DFT results

- Cd$_3$HgSe$_3$S (Amm2): Stillinger-Weber (force field) cell volume 432.5 Å³, number of formula units Z 2
- Ca$_6$Ni$_2$Cu (Immm): DFT-r2SCAN cell volume (Z = 4) 994.3 Å³
- TlAgMoO$_5$ (C2/c): DFT-r2SCAN cell volume 508.2 Å³, number of formula units Z 4
- CaZnO$_2$ (P3$_1$21): HISS cell volume 164.1 Å³, number of formula units Z 3, volume per atom 13.67 Å³
- K$_2$FeF$_5$ (Pnma): r2SCAN+U cell volume 477.8 Å³, number of formula units Z 4
- Ba$_6$Hf$_3$ZrO$_{14}$ (Amm2): DFT-r2SCAN cell volume (48 atoms) 758.7 Å³
- Mn$_2$NiSi (P4/mmm): DFT-PBEsol cell volume 43.88 Å³, number of formula units Z 1
- Ga$_2$CO (P-4m2): SCAN+rVV10 cell volume (Z = 1) 48.13 Å³, volume per atom 12.03 Å³
- Ca$_4$MnF$_{10}$ (I4/m): r2SCAN+U cell volume (30 atoms) 390.9 Å³, volume per atom 13.03 Å³
- Nb$_5$VNi$_2$ (P-4m2): SevenNet-0 (machine-learned potential) cell volume (Z = 1) 127.8 Å³
- Cu$_2$Ag$_2$In (Cm): DFT-PBEsol cell volume (Z = 2) 153.8 Å³, volume per atom 15.38 Å³
- MnZrO$_3$ (R3c): MACE-MPA-0 (machine-learned potential) (remark: not the ground state) cell volume (hexagonal axes) 391.7 Å³, number of formula units Z 6
- RbMgSbCl$_6$ (P312): AM05 cell volume 291.6 Å³, number of formula units Z 1, volume per atom 32.40 Å³
- TiPt$_2$Al$_5$ (P2/m): rMS-RPBEl cell volume 121.9 Å³, number of formula units Z 1, volume per atom 15.24 Å³
- Sc2RuAl (Fm-3m): SOGGA11 cell volume 294.7 Å³, number of formula units Z 4, volume per atom 18.42 Å³
- VNiGe (Pnma): DFT-PBEsol cell volume 151.4 Å³, number of formula units Z 4